Computed values

[DFT (r2SCAN)] AgCuPdF6 (P42nm) (remark: without LO-TO splitting): highest Γ-point phonon frequency = 438 cm^-1
[r²SCAN+rVV10] Pd13Mo3 (Amm2, no. 38), nickel substitutional on palladium (Ni_Pd) (site 1 of 7), 1 in 26: substitutional energy = 0.38 eV
[r²SCAN+rVV10 shifted to the HSE06 gap] AgHgI2 (P-1): zero-frequency electronic refractive index = 2.43, optical permittivity ε_opt = 5.92, 589 nm refractive index = 2.65, long-wavelength Δn = 0.577, double refraction for 589 nm light = 0.819, absorption threshold for vertical transitions at α = 1 μm⁻¹ = 2.86 eV
[hybrid DFT (HSE06)] Ca2Al2Sn2O9 (Pbcn), Ca vacancy: (-1/-2) double acceptor level above the valence band = 1.45 eV, (-1/-2) double acceptor level below the conduction band = 3.39 eV